Simulation summary

AuPt₂Sr₂ (space group Cmce) / r²SCAN / volume of the unit cell (Z = 4): 479.0 Å³
GaNb₄Rh₅ (space group Pmmm) / r²SCAN / unit cell volume (Z = 1): 153.3 Å³
RbMgTlF4 (space group I4mm) / optB88-vdW / volume of the unit cell (Z = 2): 234.7 Å³
GeMgP₄SiZn (space group I4̄) / r2SCAN+D3(BJ)-ATM / cell volume V: 323.4 Å³ / number of formula units Z: 2
Ge₃Si₂Sn₃ (space group Fmm2) / GGA-PBEsol / cell volume: 838.8 Å³ / number of formula units Z: 4
Al₂MgSe₄ (space group I4̄) / DFT-LDA / unit-cell volume: 339.4 Å³ / number of atoms in the cell: 14
Al₅Co₃GeIr₃ (space group Cmm2) / r²SCAN / volume of the conventional unit cell: 301.1 Å³ / number of atoms in the cell: 24 / volume per atom: 12.55 Å³
CHfNTa (space group R3m) / r²SCAN / cell volume (hexagonal axes): 137.2 Å³ / number of formula units Z: 3
Al₅Ga₆La₃Sc (space group F222) / MACE-MPA-0 (machine-learned potential) / unit-cell volume (60 atoms): 1258 Å³
Ag₂Rh₅ (space group I4/mmm) / PET-MAD-S 1.6 (machine-learned potential) / volume of the conventional unit cell (Z = 2): 205.7 Å³ / volume per atom: 14.69 Å³
AlIn₄Sb₅ (space group Cm) / GGA-PBEsol / unit cell volume: 669.9 Å³ / number of formula units Z: 2
TiB3O6 (space group P63/m) / r²SCAN / conventional cell volume (Z = 2): 240.8 Å³
DyMnGe (space group Pnma) / r²SCAN / cell volume V: 236.9 Å³ / number of atoms in the cell: 12 / volume per atom: 19.74 Å³
AgO₆PtSr₃ (space group R3̄c) / r²SCAN / unit cell volume (hexagonal axes): 939.8 Å³ / number of atoms in the cell: 66
Fe₃Mn₂Ni₃Rh₂ (space group P4/mmm) / GGA-PBEsol / unit cell volume (Z = 1): 114.0 Å³
In4AlN5 (space group Pna21) / r²SCAN / volume of the conventional unit cell: 574.8 Å³ / number of formula units Z: 4
Li2CaGeO4 (space group I-42m) / HSE / conventional cell volume: 174.1 Å³ / number of formula units Z: 2 / volume per atom: 10.88 Å³
CGeSi₂ (space group P3m1) / GGA-PBEsol / volume of the conventional unit cell (4 atoms): 62.76 Å³ / volume per atom: 15.69 Å³
VTaCSi (space group R3m) / GGA-PBE / unit-cell volume (hexagonal axes, Z = 3): 155.8 Å³ / volume per atom: 12.98 Å³
Si31Bi (space group I-43m) / HSE / unit cell volume (64 atoms): 1313 Å³
BaNiO₆SbSr (space group F4̄3m) / optB88-vdW / unit cell volume (Z = 4): 522.9 Å³
FeLaO₆Sr₂ (space group Fm3̄m) / r²SCAN (remark: not the ground state) / unit cell volume: 564.8 Å³ / number of formula units Z: 4
NiTe₅Zn₃ (space group Cmcm) / r2SCAN+rVV10 / unit cell volume: 1012 Å³ / number of atoms in the cell: 36 / volume per atom: 28.10 Å³
ordered SnS₀.₇₅Se₀.₂₅ (space group R3̄m) / GGA-PBEsol / cell volume V (hexagonal axes): 583.8 Å³ / number of atoms in the cell: 24 / volume per atom: 24.33 Å³
Sr3In2As4 (space group C2/m) / PET-OMAD-S (machine-learned potential) / unit cell volume: 534.2 Å³ / number of formula units Z: 2
Al₄Ca₃Cu₄ (space group I4̄3m) / r²SCAN / cell volume V: 438.7 Å³ / number of atoms in the cell: 22
As₄Ga₂SiZn (space group I4̄2m) / DFT-LDA / volume of the unit cell: 344.5 Å³ / number of formula units Z: 2
chromium diboride (space group R3̄m) / BEEF-vdW / conventional cell volume (hexagonal axes, 18 atoms): 141.3 Å³
Bi₃BrI₂Sr₆ (space group C2/m) / BLYP / unit cell volume: 1054 Å³ / number of formula units Z: 2
Ge₂K₂O₇Si (space group P4̄2₁m) / r2SCAN+rVV10 / unit cell volume: 353.5 Å³ / number of formula units Z: 2
AuRuZr₄ (space group P4/mmm) / r²SCAN / unit-cell volume (6 atoms): 120.6 Å³
AlGa₄P₅ (space group R3m) / GFN1-xTB (tight binding) / volume of the unit cell (hexagonal axes): 668.0 Å³ / number of formula units Z: 3